defect chalcopyrite Hg2SnSe4 (I-4); HSE06; theoretical smallest direct gap: 1.09 eV; density: 6.78 g/cm3; formation energy ΔEcp relative to the most competing phases: -3 meV/atom; vs expt.: density = 7.13 g/cm³ (thiogallate (defect chalcopyrite), calculated from lattice parameters, X-ray)
orthorhombic BaNbO2N (Pmc2_1); HSE06; theoretical band gap Eg: 2.78 eV; vs expt.: BaNbO2N (perovskite, Pm-3m): band gap = 1.7 eV
trigonal Ba3YbTa2O9 (P-3m1), ISPIN = 1; r2SCANh; theoretical band gap Eg: 0.53 eV
trigonal BeCdZnSe3(11-20) surface (P3m1), film 4.0 angstroms in thickness; r2SCAN; surface electron affinity: 3.32 eV
monoclinic Rb6Fe2Ge5As7 (Cm); r2SCAN; magnetic moment: 0.00 Bohr magnetons per atom
tetragonal CoV4Te4 (I4/m); PBEsol; density: 7.53 g/cm3; density of states at the Fermi level: 0.89 per eV per atom
cubic Cd3ZnTe4 (P-43m); PBEsol; Voigt–Reuss–Hill shear modulus: 16.19 GPa; E_Hill: 43.22 GPa; C11: 56.82 GPa; C12: 36.96 GPa; C44: 22.47 GPa
tetragonal Cu2Mn3Te4 (P-42m); HSE06; theoretical smallest direct gap: 1.83 eV
BiAlF6 (R-3); r2SCAN; mean atomic volume: 13.8 A^3/atom
α-Ti (P6_3/mmc), -1.6% isotropic strain within the (0001) plane; PBEsol (remark: without LO-TO splitting); highest-frequency Γ mode without LO–TO splitting: 197 cm⁻¹
tetragonal SrLaAuO4 (I4mm); HSE06; magnetic moment: 0.04 Bohr magnetons per atom
tetragonal MgZrIn2 (P4/mmm); r2SCAN; density: 6.47 g/cm3; energy of cohesion: 3.29 eV per atom; density of states at the Fermi level: 0.51 per eV per atom
alpha-Ge, at 4.5 GPa; PET-OMAD-S (machine-learned potential); polycrystalline P-wave velocity: 4.957 km/s; transverse acoustic velocity vT in polycrystalline form: 2.685 km/s; elastic Debye temperature θD: 321.1 K; vs expt.: Ge (Fd-3m) at ambient pressure: longitudinal speed of sound = 5400 m/s, transverse speed of sound = 3.1 km/s (293 K), Debye temperature = 374 K (pure)
hexagonal BN (P6_3/mmc); r2SCAN+rVV10; density: 2.17 g/cm3; formation energy ΔEcp relative to the most competing phases: 14 meV/atom; energy of cohesion: 6.94 eV per atom; vs expt.: density = 2.25 g/cm³ (layered, graphite-like), cohesive energy = 6.6 eV per atom (hexagonal)
tetragonal ZrNi2Ir (P4/mmm); r2SCAN; maximum atomic magnetic moment μ_max: 0.25 Bohr magnetons; magnetization: 0.09 T; absolute DOS spin polarization at EF: 56 %; ferromagnetic stabilization energy relative to the lowest competing magnetic order: 4.4 meV per magnetic atom
wurtzite-derived ZnTiN2; r2SCAN; theoretical band gap Eg: 2.69 eV
cubic K2PtI6; r2SCAN with spin-orbit coupling; conduction-band-edge spin splitting calculated with r²SCAN: 0.000 meV; r2SCAN spin splitting at the valence band maximum: 0.000 meV; r²SCAN linear spin-splitting constant α_CBM: 0.00 eV Å; r2SCAN k-linear spin-splitting coefficient at the VBM: 0.00 eV Å
cubic K3TlCl4 (Pm-3m); optB86b-vdW; formation energy per atom: -1.91 eV per atom
triclinic BaS2O7 (P-1), gap: HSE06, wavelength: 589, thickness: 500; r2SCAN with independent particles and HSE06's gap, at long wavelengths; static refractive index in the independent-particle approximation: 1.51; static birefringence Δn (IPA): 0.017
Bi2Se3, isolated sheet, bilayer, parallel stacking, Se over Se; SevenNet-l3i5+D3(BJ) (machine-learned potential); bilayer binding energy: 0.204 J/m²
monoclinic PdTa2S6 (C2/m); HSE06; theoretical smallest direct gap: 0.66 eV
monoclinic LuBi2Se4Cl (C2/m); HSE06; theoretical smallest direct gap: 2.40 eV
trigonal MgZnSe2 (P3m1); PBEsol; bulk modulus B: 55 GPa
monoclinic Tl2CdO2Cl4 (C2/m); DD-r2SCANH with spin-orbit coupling; theoretical band gap Eg: 3.48 eV
AgCrF5 (C2/c); r2SCAN; mean atomic volume: 13.2 A^3/atom
monoclinic Na3Zn2IrO6 (C2/m); r2SCAN (remark: the magnetic order is undecided); maximum atomic magnetic moment μ_max: 0.84 Bohr magnetons; magnetization: 0.00 T; absolute DOS spin polarization at EF: 0.0 %; ferromagnetic stabilization energy relative to the lowest competing magnetic order: -3 meV per magnetic atom
trigonal KBe2F5 (P321); PBE; magnetic moment: 0.00 Bohr magnetons per atom
trigonal PdCuSnSb (P3m1), cell parameters taken from PdAuSnSb; PBEsol; density of states N(E) averaged over approximately EF ± 0.2 eV: 0.418 states/eV per atom; avg. Fermi velocity vF: 8.458 10⁵ m/s; unscreened plasma energy averaged over polarisation directions: 6.483 eV; intraband plasma energy for polarisation parallel to the basal plane: 6.917 eV; Drude plasma frequency for light polarized along c: 5.513 eV; ρ × λ (directional average): 10.87 10⁻¹⁶ Ω m²
rhombohedral NaPF6 (R3); DD-RSH-CAM; theoretical band gap Eg: 15.74 eV
tetragonal TaMo2 (I4/mmm), cell parameters taken from TaNi2; PBEsol; nearest-neighbor distance averaged over all atoms: 2.562 Å; average Mo-site bond length (10 nearest neighbors): 2.574 Å
tetragonal MnF4 (I-42m), element: Li; r2SCAN+U; average Li intercalation voltage: 5.77 V; interstitial lithium storage capacity: 100 mAh/g
monoclinic Y6Cu3I25 (Cm), gap: HSE06, wavelength: 589, thickness: 500; r2SCAN+rVV10; theoretical Kane energy at the minimum direct band gap: 0.00 eV